First-principles data

1. F$\bar{4}$3m ZnS (110)/Pmc2$_{1}$ InGaN$_{2}$ (100) [wurtzite (11-20)]: r2SCAN+rVV10 ideal work of separation 0.924 J/m2, minimum distance across the interface d$_{min}$ 1.96 angstrom, potential step due to the interface dipole 0.948 eV
2. monoclinic LaTaN$_{3}$ (lanthanum tantalum nitride) (space group C2/m, #12): HSE06 magnitude of the largest N magnetic moment within atomic spheres 0.14 μB